Computed values

monoclinic Y5Sb3O14 (Pm, monoclinic) | r2SCAN meta-GGA | conventional cell volume: 296.3 Å³ | number of atoms in the cell: 22
tetragonal KMgAs (P4/nmm, tetragonal) | HSE06 hybrid DFT | conventional cell volume: 161.6 Å³ | number of formula units Z: 2 | volume per atom: 26.93 Å³
trigonal Cd3Hg3S2Se4 (P3m1, trigonal) | Stillinger-Weber (force field) | conventional cell volume: 322.8 Å³ | number of atoms in the cell: 12 | volume per atom: 26.90 Å³
tetragonal CaCo2Si2 (I4/mmm, tetragonal) | r2SCAN meta-GGA | conventional cell volume: 147.1 Å³ | number of atoms in the cell: 10
T-La2CuO4 (I4/mmm) | DFT (PBE) | conventional cell volume: 192.0 Å³ | number of atoms in the cell: 14
hexagonal SiC (P63/mmc, hexagonal) | PBEsol+D3(BJ) | conventional cell volume: 32.91 Å³ | number of atoms in the cell: 4 | volume per atom: 8.228 Å³
monoclinic GePSe3 (C2/m, monoclinic) | rev-vdW-DF2 | conventional cell volume: 509.5 Å³ | number of formula units Z: 4
tetragonal ScIrRuB2 (I-4m2, tetragonal) | HSE06 hybrid DFT | conventional cell volume: 121.7 Å³ | number of atoms in the cell: 10
Ba2NiRuTe6 (P21/c) | r2SCAN meta-GGA | conventional cell volume: 2526 Å³ | number of formula units Z: 8
monoclinic Al3Se2S2 (C2/m, monoclinic) | DFT (PBEsol) | conventional cell volume (14 atoms): 261.1 Å³
cubic Rb2AgYCl6 (Fm-3m, cubic) | r2SCAN meta-GGA | conventional cell volume (40 atoms): 1199 Å³
rhombohedral Ta2V3Co (R-3m, rhombohedral) | BEEF-vdW | conventional cell volume (hexagonal axes, 18 atoms): 261.9 Å³ | volume per atom: 14.55 Å³
orthorhombic PbCd2SeTe2 (Imm2, orthorhombic) | DFT (PBEsol) | conventional cell volume: 428.8 Å³ | number of formula units Z: 2
orthorhombic Zr4RhCu (Cmmm, orthorhombic) | MACE-MPA-0 (machine-learned potential) | conventional cell volume: 232.6 Å³ | number of atoms in the cell: 12
Na3As-type Na3Sb | PET-OMAD-S (machine-learned potential) | conventional cell volume (8 atoms): 231.3 Å³
tetragonal Ca2IrC (P4/mmm, tetragonal) | r2SCAN meta-GGA | conventional cell volume (4 atoms): 99.72 Å³